When W<sub>2</sub>TiMoTe<sub>8</sub> [P-6m2, hexagonal] (uniaxial [11-20] strain of -1.5%) is calculated with r2SCAN+rVV10 (remark: without LO-TO splitting), the highest Γ-point phonon frequency is 296 cm⁻¹.
When TiCr<sub>2</sub>Mn<sub>3</sub> [P4/mmm, tetragonal] is calculated with r2SCAN, the μ<sub>0M</sub> is 0.34 T and the spin polarization of the density of states at the Fermi level is 3 %.
We ran HSE06 + spin-orbit coupling on holes in BaHf(BO3)2 [R-3c] and found that its Seebeck coefficient (1e+18 cm⁻³ doping, 600 K) is 739 μV K⁻¹, its Seebeck coefficient (1e+19 cm⁻³ doping, 600 K) is 540 μV K⁻¹, its Seebeck coefficient (1e+20 cm⁻³ doping, 600 K) is 343 μV K⁻¹ and its Seebeck coefficient (1e+21 cm⁻³ doping, 600 K) is 152 μV K⁻¹.
We ran HSE06+D3 on ZnNiC<sub>8</sub>O<sub>8</sub>N<sub>12</sub>H<sub>20</sub>Cl<sub>4</sub> [P-1, triclinic] (spin polarisation off) and found that its calculated min. direct gap is 3.73 eV and its mass density is 2.02 g cm⁻³.